Computed values

crystal & symmetry & case & theory & surface energy [J/m²] \\
\hline
Ba4Sb2Te & Cc, monoclinic & (010) face & r2SCAN+rVV10 & 0.67 \\